Calculated properties

formula  symmetry  system  functional  remark  kinetic barrier to dissociative adsorption of N2 gas with the r2SCAN meta-GGA [eV]  r2SCAN N2* dissociation barrier [eV]  r²SCAN transition state energy for dissociative chemisorption of N2 [eV]  r2SCAN energy of N2 fragments coadsorbed on neighboring sites [eV]
Ca2Ir2Sn  C2/c  (11-1) facet  r²SCAN  on (11−1), next to Ca and Ir  1.41  2.73  1.410  -0.40